When YPaN2Se in No. 107 is calculated with DFT (r2SCAN), the m_e* in the ab plane is 1.5 mₑ and the electron effective mass m_e* along the c direction is 2.5 mₑ.